{"compound": "Rb2KErCl6 (rubidium potassium erbium chloride)", "space_group": "P21/c", "method": "r²SCAN+rVV10", "remark": "4f levels left out", "ΔE_hull [meV atom⁻¹]": 7, "theoretical density [g/cm^3]": 3.12}
{"compound": "C13H20O2", "space_group": "Cc", "method": "r²SCAN+rVV10", "ΔE_hull [meV atom⁻¹]": 128, "E_coh per atom [eV per atom]": 4.56, "theoretical density [g/cm^3]": 1.21}
{"compound": "KBa2IO6", "space_group": "R-3", "method": "r²SCAN", "ΔE_hull [meV atom⁻¹]": 0.0, "E_coh per atom [eV per atom]": 4.26, "theoretical density [g/cm^3]": 5.47, "energy of formation including the spin-orbit interaction [eV per atom]": -1.930}
{"compound": "C15H16INORu", "space_group": "P-1", "method": "r²SCAN+rVV10", "ΔE_hull [meV atom⁻¹]": 162, "E_coh per atom [eV per atom]": 4.93, "theoretical density [g/cm^3]": 2.15, "energy of formation including the spin-orbit interaction [eV per atom]": -0.106}
{"compound": "ordered Rb0.375K0.625H", "space_group": "R-3m", "method": "r²SCAN", "ΔE_hull [meV atom⁻¹]": 5, "E_coh per atom [eV per atom]": 1.85, "theoretical density [g/cm^3]": 1.96}
{"compound": "K-Na-Sc-Bi compound K2NaScBi2", "space_group": "Ibam", "method": "r²SCAN+rVV10", "ΔE_hull [meV atom⁻¹]": 0.0, "E_coh per atom [eV per atom]": 2.74, "theoretical density [g/cm^3]": 4.37, "energy of formation including the spin-orbit interaction [eV per atom]": -0.678}
{"compound": "C11H16N2O3", "space_group": "P-1", "method": "r²SCAN+rVV10", "ΔE_hull [meV atom⁻¹]": 146, "E_coh per atom [eV per atom]": 4.67, "theoretical density [g/cm^3]": 1.38}
{"compound": "K3SbTe6Tm2", "space_group": "C2/m", "method": "r²SCAN+rVV10", "remark": "4f levels left out", "ΔE_hull [meV atom⁻¹]": 1, "theoretical density [g/cm^3]": 5.40, "energy of formation including the spin-orbit interaction [eV per atom]": -1.274}
{"compound": "Na3Y2PuS6", "space_group": "C2/m", "method": "r²SCAN", "ΔE_hull [meV atom⁻¹]": 1, "E_coh per atom [eV per atom]": 4.78, "theoretical density [g/cm^3]": 4.10, "energy of formation including the spin-orbit interaction [eV per atom]": -2.069}
{"compound": "BaLaAgO3 (barium lanthanum silver oxide)", "space_group": "P21/m", "method": "r²SCAN", "ΔE_hull [meV atom⁻¹]": 47, "E_coh per atom [eV per atom]": 5.40, "theoretical density [g/cm^3]": 5.85}
{"compound": "CsHgPuTe3 (cesium mercury plutonium telluride)", "space_group": "P21/m", "method": "r²SCAN+rVV10", "ΔE_hull [meV atom⁻¹]": 1, "E_coh per atom [eV per atom]": 3.16, "theoretical density [g/cm^3]": 6.82}
{"compound": "Cs3Ho2TmTe6 (cesium holmium thulium telluride)", "space_group": "C2/m", "method": "r²SCAN+rVV10", "remark": "4f levels left out", "ΔE_hull [meV atom⁻¹]": 1, "theoretical density [g/cm^3]": 6.03, "energy of formation including the spin-orbit interaction [eV per atom]": -1.632}
{"compound": "AlSn4S6 (aluminum tin sulfide)", "space_group": "Cc", "method": "r²SCAN+rVV10", "ΔE_hull [meV atom⁻¹]": 138, "E_coh per atom [eV per atom]": 3.83, "theoretical density [g/cm^3]": 4.00, "energy of formation including the spin-orbit interaction [eV per atom]": -0.546}
{"compound": "FeCmO3", "space_group": "Pnma", "method": "r²SCAN+U", "ΔE_hull [meV atom⁻¹]": 0.0, "theoretical density [g/cm^3]": 9.84, "net magnetisation [μB per formula unit]": 0.00, "energy of formation including the spin-orbit interaction [eV per atom]": -2.703}
{"compound": "K3NaMgCl6 (potassium sodium magnesium chloride)", "space_group": "R-3c", "method": "r²SCAN+rVV10", "ΔE_hull [meV atom⁻¹]": 0.0, "E_coh per atom [eV per atom]": 3.51, "theoretical density [g/cm^3]": 2.23}
{"compound": "Cs4S4Si", "space_group": "P42/nmc", "method": "r²SCAN+rVV10", "ΔE_hull [meV atom⁻¹]": 16, "E_coh per atom [eV per atom]": 3.65, "theoretical density [g/cm^3]": 3.64}
{"compound": "Rb2PaNpSe4 (rubidium protactinium neptunium selenide)", "space_group": "P2/m", "method": "r²SCAN+rVV10", "ΔE_hull [meV atom⁻¹]": 19, "E_coh per atom [eV per atom]": 4.69, "theoretical density [g/cm^3]": 6.37, "energy of formation including the spin-orbit interaction [eV per atom]": -1.640}
{"compound": "Cl4Cs2I2Pa", "space_group": "I4/mmm", "method": "r²SCAN+rVV10", "ΔE_hull [meV atom⁻¹]": 19, "E_coh per atom [eV per atom]": 3.95, "theoretical density [g/cm^3]": 4.35, "energy of formation including the spin-orbit interaction [eV per atom]": -2.103}
{"compound": "Mo2O11P2", "space_group": "Pnma", "method": "r²SCAN", "ΔE_hull [meV atom⁻¹]": 17, "E_coh per atom [eV per atom]": 5.46, "theoretical density [g/cm^3]": 3.36}
{"compound": "LiTaF6 (lithium hexafluorotantalate)", "space_group": "Fm-3m", "method": "r²SCAN", "ΔE_hull [meV atom⁻¹]": 0.0, "E_coh per atom [eV per atom]": 5.34, "theoretical density [g/cm^3]": 4.19, "energy of formation including the spin-orbit interaction [eV per atom]": -3.485}
{"compound": "Tl3CdMn2Cl9 (thallium cadmium manganese chloride)", "space_group": "P-3m1", "method": "r²SCAN+U+rVV10", "ΔE_hull [meV atom⁻¹]": 30, "theoretical density [g/cm^3]": 4.99, "energy of formation including the spin-orbit interaction [eV per atom]": -1.354}
{"compound": "CuCrSnSe4", "space_group": "Imma", "method": "r²SCAN", "ΔE_hull [meV atom⁻¹]": 0.0, "E_coh per atom [eV per atom]": 3.54, "theoretical density [g/cm^3]": 5.91, "energy of formation including the spin-orbit interaction [eV per atom]": -0.570, "measured": "CuCrSnSe4 (cubic, Fd-3m): density 6.01 g/cm³ (X-ray density from lattice parameter)"}
{"compound": "GaSbTe3", "space_group": "P21/m", "method": "r²SCAN+rVV10", "ΔE_hull [meV atom⁻¹]": 45, "E_coh per atom [eV per atom]": 2.88, "theoretical density [g/cm^3]": 5.74, "energy of formation including the spin-orbit interaction [eV per atom]": -0.201}
{"compound": "Sr2PdPuO6", "space_group": "R-3", "method": "r²SCAN+U", "ΔE_hull [meV atom⁻¹]": 51, "theoretical density [g/cm^3]": 7.43}